cubic CaTiO3 (space group Pm-3m) by hybrid DFT (HSE06) -> ΔHf -3.2 eV/atom; vs measured: CaTiO3 (α): formation enthalpy -1658.5 kJ/mol (298 K)
double perovskite Sr2NdSbO6 by DFT (r2SCAN) -> ε(0) 17; vs measured: Sr2NdSbO6 (tetragonal): static permittivity 11 (at 1 MHz)
L21 LuCu2In by DFT (r2SCAN) (remark: metallic, and in good metals electrons carry most of the heat) -> Wiedemann–Franz electronic thermal conductivity at 300 K 52 W m-1 K-1, ratio of bulk modulus to shear modulus 2.16, longitudinal speed of sound 4.05 km s⁻¹, transverse sound velocity 2.17 km s⁻¹, Debye velocity 2.42 km s⁻¹, θD 280 K, minimum lattice thermal conductivity 0.70 W m-1 K-1
AgTe2 (space group Pa-3) by r2SCAN+rVV10 -> bulk modulus 50 GPa
ScPd2 (space group C2/m) by DFT (r2SCAN) -> ΔHf -0.9 eV/atom
ordered KTa0.5Nb0.5O3 (space group R3) by DFT (PBEsol) -> mean clamped-ion dielectric constant 3.723, long-wavelength index of refraction (isotropic average) 1.930, birefringence Δn (ne − no) -0.315; vs measured: KTa0.5Nb0.5O3 (alloy): refractive index 2.275 (film, at 488 nm)
K2MnFeC6N6 (space group Fm-3m) by DFT (LDA) -> largest on-site spin moment 4.720 μ_B
perovskite YScO3(100)/cubic NaCl(110) by r2SCAN+rVV10 with HSE06 band edges -> barrier height for holes going from the film to the substrate 1.44 eV, barrier height for electrons going from the substrate to the film 1.06 eV